r2SCAN+rVV10 with HSE06 band edges run on cubic YPd3 (100)/tetragonal ZrSiO4 (110) Schottky contact (remark: this method failed a lab check: a barrier's change between two metals on one substrate) finished: barrier height ΦBn = 1.35 eV, barrier height ΦBp = 5.14 eV
r2SCAN+rVV10 with HSE06 band edges run on orthorhombic ScGe2 (021)/orthorhombic ThSe2 (001) Schottky contact (remark: this method failed a lab check: a barrier's change between two metals on one substrate) finished: barrier height ΦBn = 0.32 eV, barrier height ΦBp = 0.73 eV
r2SCAN with hybrid band edges run on amorphous Ta0.6Si0.4O2.3 on monolayer MoTe2 (remark: a learned potential made the glass; this method failed its lab check) finished: conduction band offset Ec(insulator) − Ec(semiconductor) = 0.659 eV, valence band offset Ev(semiconductor) − Ev(insulator) = 4.347 eV
r2SCAN with HSE06 band edges run on PtGa2/H-terminated diamond (111) interface (remark: this method failed its lab check) finished: barrier height ΦBn = 4.77 eV, barrier height ΦBp = 0.53 eV
r2SCAN+rVV10 with HSE06 band edges run on Fm-3m Au(100) on C2/c Y2SiO5(10-1) (remark: this method failed a lab check: a barrier's change between two metals on one substrate) finished: barrier height ΦBn = 3.25 eV, barrier height ΦBp = 3.31 eV
r2SCAN with HSE06 band edges run on Sc3Si5/ZnSe (110) interface (remark: this method failed a lab check: a barrier's change between two contacts on one III–V crystal; this method failed a lab check: a barrier's change between two nitrides or other such compounds on Si or Ge) finished: barrier height ΦBn = 0.78 eV, barrier height ΦBp = 1.51 eV
r2SCAN+rVV10 with HSE06 band edges run on P-62m TaN(10-11) on Pnma CaZrO3(100) (remark: this method failed a lab check: a barrier's change between two metals on one substrate) finished: barrier height ΦBn = 1.30 eV, barrier height ΦBp = 4.33 eV
r2SCAN with HSE06 band edges run on TiCr2/AlGaSb2 (001) interface (remark: this method failed its lab check) finished: barrier height ΦBn = 0.60 eV, barrier height ΦBp = 0.25 eV
r2SCAN+rVV10 with HSE06 band edges run on Co(0001) on Ti-ended CaTiO3(010) (orthorhombic perovskite structure) finished: barrier height ΦBn = 0.48 eV
r2SCAN+rVV10 with HSE06 band edges run on tetragonal CrO2 (100)/cubic Mg3NF3 (100) Schottky contact (remark: this method failed a lab check: a barrier's change between two metals on one substrate) finished: barrier height ΦBn = 3.82 eV, barrier height ΦBp = 1.67 eV
r2SCAN+rVV10 with HSE06 band edges run on P63/mmc AuSn(10-10) on Pca21 Bi2MoO6(110) (remark: this method failed a lab check: a barrier's change between two metals on one substrate) finished: barrier height ΦBn = 0.07 eV, barrier height ΦBp = 2.98 eV
r2SCAN+rVV10 with HSE06 band edges run on Pt (111) on a rock salt-type LiF (110) substrate finished: barrier height ΦBn = 7.39 eV